TiN(001) on InTaO4(−111) (wolframite structure)
functional: r²SCAN+rVV10
equilibrium interface separation d_eq: 1.91 angstrom

Pb₂(CO₃)F₂ in Pbcn
functional: r2SCAN
E above hull: 0.0 meV atom⁻¹
cohesive energy of the solid: 4.84 eV/atom
ρ: 7.40 g cm⁻³
E_form (SOC): -1.808 eV/atom

intermetallic CrIr₃ in Pm-3m, Ir 4f XPS peak, reference: iridium, in space group 225
functional: r2SCAN
core-level binding energy referenced to the Fermi level: 60.40 eV
XPS chemical shift: -0.40 eV
initial-state term of the binding energy shift ΔE_B: -0.38 eV
core-level shift due to final-state effects: -0.02 eV

La3NSe2 in C2/c
functional: HSE06
calculated E_g: 0.00 eV

Co3InSn2 in P-6m2, partner: Zn(0001), face: (0 0 1)
functional: r²SCAN+rVV10
W_ad on Zn(0001) (r²SCAN+rVV10): 2.27 J m-2
ratio of work of adhesion to work of cohesion for the interface with Zn(0001) (DFT, r2SCAN+rVV10): 1.905

intermetallic NbTa₂W₈ in C2/m
functional: PET-MAD-S 1.6 (machine-learned potential)
K_0: 206 GPa

intermetallic CeAl₄ in I4/mmm
functional: r2SCAN
calculated E_g: 0.00 eV

RbNa2BN2 in I4/mmm
functional: PBEsol+D3(BJ)
remark: without LO-TO splitting
highest Γ-point phonon frequency: 1682 cm^-1

NpIr₃B₂ (neptunium iridium boride) in P6/mmm
functional: r2SCAN
mean Bader atomic volume of neptunium: 18.1 Å^3
mean Bader atomic volume of iridium: 16.5 Å^3
mean Bader atomic volume of boron: 6.8 Å^3

BaP₄O₁₁ in P2₁/c
functional: r2SCAN
⟨q_Bader⟩(Ba): 1.77 e
⟨q_Bader⟩(P): 3.87 e
⟨q_Bader⟩(O): -1.57 e

MgAl₂O₄ spinel, O vacancy defect
functional: DD-RSH-CAM
remark: further charges may be stable
zero-phonon line (ZPL) for hole capture at q = +1: 5.01 eV
mean energy of the phonons coupled to hole capture by a centre of charge +1: 70 meV

Mg3Pd4Ga7 in C2/m
functional: r2SCAN
L* (CIELAB colour): 82
a*: -1
CIELAB b*: 1
C* value in CIELAB color space: 2

BaRuRhP₂ (barium ruthenium rhodium phosphide) in I-4m2
functional: r2SCAN
out-of-plane (c-axis) ρλ product: 66.22 10⁻¹⁶ Ω m²

Cs₂PtBrCl₅ in I4mm
functional: r²SCAN+rVV10
K_0: 16 GPa

InSb in P-6m2
functional: AM05
near-Fermi-level density of states (DOS, window half-width ≈ 0.2 eV): 0.511 states/eV per atom
mean Fermi speed: 11.35 10⁵ m/s

cinnabar (HgS)
functional: r²SCAN and r²SCAN+rVV10
refractive index n_⊥ for polarisation normal to c: 2.659
n (E ∥ c): 2.965
lab value: refractive index 2.85 (cinnabar, single crystal, at 589 nm, in the basal plane), refractive index 3.143 (cinnabar, at 671 nm, along c)

Sr2ScGaTe5 in Cmc21, (010) surface, ending in ScTe over Te, from the bulk band edges
functional: r²SCAN+rVV10
surface IP: 5.27 eV

intermetallic SrMgAu₂In in I-4m2
functional: r2SCAN
elastic modulus c11: 73.2 GPa
elastic modulus c12: 54.3 GPa
elastic modulus c13: 55.5 GPa
elastic modulus c33: 101 GPa
elastic modulus c44: 24.2 GPa
elastic modulus c66: 22.6 GPa

CsF (cesium fluoride), F vacancy migration, rock-salt, charge state +1
functional: RPA+ on r²SCAN's orbitals
1NN hop barrier (d = 4.25 Å): 0.53 eV

CaYO(BO₃) in Pnma, Ca 2p3/2 XPS peak
functional: HSE06
binding energy relative to the valence band maximum: 342.94 eV

Y(OH)₂Cl in P2₁/m
functional: HSE06
calculated E_g: 6.20 eV

In₅P₃Sb₂ in Imm2, +3% biaxial strain in the (001) plane
functional: r2SCAN
a: 4.485 angstrom
b: 22.53 angstrom
cell parameter along the c axis: 5.922 angstrom
ρ: 5.052 g cm⁻³
⟨d_NN⟩: 2.627 angstrom
shortest In nearest-neighbour distance: 2.577 angstrom

trigonal La₂O₃(0001) on tetragonal CuInSe₂(101)
functional: r²SCAN+rVV10 with HSE06 band edges
valence-band edge of La₂O₃ above that of CuInSe₂: -1.63 eV
conduction-band edge of La₂O₃ above that of CuInSe₂: 2.90 eV

intermetallic SrYMg₂Au₄ in R-3m
functional: r2SCAN
(ρλ)_max (worst transport axis): 28.1 ×10⁻¹⁶ Ω m²

rock-salt ErAs(100)/tetragonal Bi₂O₂Se(103) stack
functional: r²SCAN+rVV10
shortest nearest-neighbour distance across the interface: 2.18 angstrom

cubic TiRu(111)/hexagonal La(0001) stack
functional: r²SCAN+rVV10
work of separation: 3.81 J m-2
shortest nearest-neighbour distance across the interface: 2.51 angstrom
ΔΦ (TiRu relative to La): 0.88 eV

C₁₀H₁₆CdN₂O₄S₄ in P-1
functional: r²SCAN+rVV10
elastic modulus c11: 43.4 GPa
elastic modulus c12: 9.6 GPa
elastic modulus c13: 9.4 GPa
elastic modulus c22: 26.3 GPa
elastic modulus c23: 12.1 GPa
elastic modulus c33: 19.4 GPa

ZnSb₂H₄F₁₆ in P-1
functional: r²SCAN+rVV10
E above hull: 0.0 meV atom⁻¹
cohesive energy of the solid: 3.58 eV/atom
ρ: 3.92 g cm⁻³
E_form (SOC): -2.236 eV/atom

MnCu3 in I4/mmm
functional: r2SCAN
magnetic moment at the Mn site: 3.87 μB

PmPdSbO₆ in P-31c
functional: r²SCAN shifted to the HSE06 gap
refractive index perpendicular to the c axis at 589 nm: 2.31
refractive index along the c axis at 589 nm: 2.16

Na₃SiH₇ in C2/m
functional: r2SCAN
calculated lowest direct bandgap: 3.50 eV

SrYFe₂O₆ (strontium yttrium iron oxide) in Pmn2₁
functional: r²SCAN+U
atomic volume: 11.4 Å³ per atom